Simulation summary

[r²SCAN] ZnO (Pmmn): unit cell volume = 400.7 Å³, number of formula units Z = 18, volume per atom = 11.13 Å³